First-principles data

Crystal, Space group, System, Functional, Long-wave refractive index by independent particles, Long-wave birefringence by independent particles
rhombohedral Ba₄Mg₂B₃C₉O₁₅N₉, R3, "gap: HSE06, wavelength: 589, thickness: 500", "r2SCAN with independent particles and HSE06's gap, at long wavelengths", 1.80, 0.264